Computed values

MgSnP2 (I-42d), wavelength: 470, thickness: 500, diameter: 20, bias: 1.2, gap: HSE06, bands: semilocal / HSE06, with r²SCAN's spin-orbit correction / computed absorber energy bandgap (Eg) in the photodiode 2.09 eV